Computed values

LiBSe2 (I-42d); SOGGA11; hole effective mass (harmonic mean over directions): 0.353 m0; G_VRH: 26.34 GPa; polycrystalline Young's modulus (Hill): 69.63 GPa; C11: 122.5 GPa; C12: 44.50 GPa
CeNF (R3̄m, #166); r2SCAN+D3(BJ); hole effective mass (harmonic mean over directions): 1.459 m0
Al₄PAs₃ (Amm2, #38); optB88-vdW; hole effective mass (harmonic mean over directions): 0.265 m0
CaMo₂O₆ (C2/m, #12); GGA-PBEsol (remark: doubtful: the gap is so narrow that the bands may be inverted); hole effective mass (harmonic mean over directions): 2.255 m0